An Oᵢ center in tetragonal Nb₅GaAs₂ (space group I4/mcm) was studied in r2SCAN, where its binding energy of one added O atom equals 2.42 eV and its volume that one added O atom takes up equals 11.4 Å³.

Within r2SCAN, an Oᵢ center in tetragonal Hf₂Ge (space group I4/mcm) is found to have a binding energy of one added O atom of 4.35 eV, a volume that one added O atom takes up of 8.2 Å³ and a change of the cell's net moment with one O atom added of 0.00 μB.